Simulation summary

r²SCAN predicts that the (105) surface of Al6 Cu1 Os3 (No. 123) has an electron work function of 4.65 eV. r2SCAN+U predicts that orthorhombic GdVO₃ has a mean vibrational wavenumber of the Gd sublattice of 131 cm⁻¹, a mean vibrational wavenumber of the V sublattice of 307 cm⁻¹ and a mean vibrational wavenumber of the O sublattice of 426 cm⁻¹. r²SCAN gives Mg2 Y2 Zn15 (No. 166) a 4d-projected electron count per Y site in the occupied bands of 3.0, a barycentre of the filled part of the Y 4d band referenced to the Fermi energy of -2.01 eV, a 3d-projected electron count per Zn site in the occupied bands of 10 and a barycentre of the filled part of the Zn 3d band referenced to the Fermi energy of -7.76 eV. HSE06 predicts that KNaSr2Cl6 (R3) (+2.25% uniaxial strain along [11-20], other dimensions held) has a mean nearest-neighbour (NN) spacing of 2.918 angstrom, a shortest Sr–neighbor distance in the first coordination shell of 2.879 angstrom and a longest Sr bond length in the first coordination shell of 2.955 angstrom. Boltzmann equation in r2SCAN, with Rb's mass set to 204.4 predicts that Rb2 Si1 Te4 Zn1 (No. 121) (temperature: 300, mass of: Rb, mass: 204.4) has a share of κ_lat due to interband phonon tunnelling at 300 K (r2SCAN, Boltzmann equation, mass substitution on one element) of 8.16 %, a four-phonon scattering fraction for heat-carrying modes at 300 K from the Boltzmann transport equation with r2SCAN and an altered atomic mass for one element of 14.1 %, a phonon MFP at 50% κ_L accumulation at 300 K from the r2SCAN BTE with the atomic mass of one element modified of 8.9 nm, a κ_ph,a (300 K, r2SCAN BTE, modified mass for one atomic species) of 0.54 W m-1 K-1, a b-axis lattice thermal conductivity at 300 K (BTE, r2SCAN) with the atomic mass of one element changed of 0.54 W m-1 K-1 and a κ_ph ∥ c (300 K, phonon BTE, DFT-r2SCAN, modified mass for one element) of 1.60 W m-1 K-1. r2SCAN+U gives CaFeSi2O6 (C2/c) an average iron spin moment with its induced spin polarisation included of 4 μ_B. r²SCAN gives Ca1 Cu5 Mg7 (No. 44) a Bader partial charge averaged over Ca sites of 1.30 e, a Bader partial charge averaged over Mg sites of 1.27 e and a Bader partial charge averaged over Cu sites of -2.04 e. r2SCAN+rVV10 predicts that a-Ta₀.₃₂Zr₀.₃₁Hf₀.₂₅Si₀.₁₂O₂.₁₆ (remark: a learned potential made the glass) has a ρ of 6.644 g/cc, a Young's modulus of 99.065 GPa, a mean cationic coordination number ⟨CN⟩ of 5.800, an average bond length of 2.023 angstrom and an E_form of -3.356 eV per atom.